First-principles data

Compound  Space group  Theory  Result  measured
C12H8F3N3O  P-1  r2SCAN+rVV10  energy above hull 296 meV/atom; cohesive energy 5.18 eV/atom; density 1.69 g/cm³  -
rhombohedral Cu3 Nb1 O12 Ti3  R3̄  r2SCAN  energy above hull 53 meV/atom; cohesive energy 5.79 eV/atom; density 5.12 g/cm³  -
monoclinic Cs2 F2 I4 Ti1  C2/m  r2SCAN+rVV10  energy above hull 69 meV/atom; cohesive energy 3.59 eV/atom; density 4.46 g/cm³; formation energy with spin-orbit coupling -2.016 eV/atom  -
monoclinic I1 O5 Sr2  C2  r2SCAN  energy above hull 183 meV/atom; cohesive energy 4.19 eV/atom; density 4.32 g/cm³; formation energy with spin-orbit coupling -1.798 eV/atom  -
Rb2GaAlS4  Fddd  r2SCAN+rVV10  energy above hull 47 meV/atom; cohesive energy 3.95 eV/atom; density 2.96 g/cm³  -
monoclinic Eu1 F1 K2 O10 Si4  P2₁/m  r2SCAN  energy above hull 0.0 meV/atom; cohesive energy 5.90 eV/atom; density 3.19 g/cm³  -
cubic Ag1 Cl6 Cs2 Pu1  Fm3̄m  r2SCAN+rVV10  energy above hull 1 meV/atom; cohesive energy 3.75 eV/atom; density 4.43 g/cm³; formation energy with spin-orbit coupling -2.107 eV/atom  -
trigonal Ba3 Ca1 O9 Tc2  P3̄m1  r2SCAN  energy above hull 0.0 meV/atom; cohesive energy 5.68 eV/atom; density 6.24 g/cm³  -
Fr3Pb2F7  I4/mmm  r2SCAN  energy above hull 1 meV/atom; density 6.88 g/cm³; formation energy with spin-orbit coupling -2.630 eV/atom  -
CuTi3V2(PO4)6  P1  r2SCAN+U  energy above hull 68 meV/atom; density 3.34 g/cm³  -
monoclinic Ba1 O3 Ti1  C2/c  r2SCAN  energy above hull 136 meV/atom; cohesive energy 6.32 eV/atom; density 4.91 g/cm³  Ba1 O3 Ti1 (tetragonal, P4mm): density = 6.08 g/cm³ (293 K)
triclinic Ag1 Br8 H2 Pu1  P1̄  r2SCAN+rVV10  energy above hull 20 meV/atom; cohesive energy 2.75 eV/atom; density 4.91 g/cm³; formation energy with spin-orbit coupling -0.813 eV/atom  -
Na4Y3US8  R-3m  r2SCAN  energy above hull 7 meV/atom; cohesive energy 4.90 eV/atom; density 3.84 g/cm³; formation energy with spin-orbit coupling -2.035 eV/atom  -
CsNpO4  P4/mmm  r2SCAN  energy above hull 26 meV/atom; cohesive energy 5.35 eV/atom; density 6.31 g/cm³; formation energy with spin-orbit coupling -2.664 eV/atom  -
szomolnokite (FeSO4·H2O)  C2/c  r2SCAN+U  energy above hull 0.0 meV/atom; density 3.07 g/cm³  density = 3.08 g/cm³ (szomolnokite, from X-ray cell)
K3PdF6  P21/c  r2SCAN  energy above hull 8 meV/atom; cohesive energy 3.66 eV/atom; density 3.28 g/cm³  -